Simulation summary

With DFT (LDA), we obtain for MgBaLi4Si2 (Pmm2) a cell volume (Z = 1) of 159.0 Å³ and a volume per atom of 19.88 Å³. Calculations on SnIn3Au8 (R3m) with HSE03 yield a cell volume (hexagonal axes) of 740.6 Å³ and a number of atoms in the cell of 36. With DFT (r2SCAN), we obtain for CuBiS2 (P3m1) a cell volume of 86.32 Å³ and a number of formula units Z of 1. Calculations on Pt2B (P4/mmm) with hybrid DFT (HSE06) yield a cell volume of 38.44 Å³ and a number of formula units Z of 1. With r²SCAN+U, we obtain for Cr2Li7O6F3 (P-1) a cell volume (18 atoms) of 148.5 Å³. With DFT (r2SCAN), we obtain for Co2Fe13 (C2/m) a cell volume of 347.4 Å³ and a number of atoms in the cell of 30. With hybrid DFT (HSE06), we obtain for Sr4SbPBr2 (P21/m) a cell volume of 560.4 Å³ and a number of atoms in the cell of 16. Calculations on HgCs2Cl4 (Pnma) with r²SCANh yield a cell volume of 1026 Å³, a number of atoms in the cell of 28 and a volume per atom of 36.66 Å³.